Simulation summary

DFT-r2SCAN predicts that ordered Ge$_{0.25}$Si$_{0.75}$O$_2$ (P3$_2$21) has an electron density-of-states effective mass of 0.55 m₀, an effective density of states for electrons at room temperature of 1e+19 per cm³, an energy offset of the second conduction band from the first of 1.33 eV, a hole effective mass m$_p$* of 12 m₀, a hole DOS mass m$_{dh}$ of 12 m₀ and an effective density of states in the valence band at room temperature of 9.8e+20 per cm³.
DFT-r2SCAN predicts that intermetallic Ga$_8$Al (P-1) has a density of states at the Fermi energy of 0.34 per eV per atom.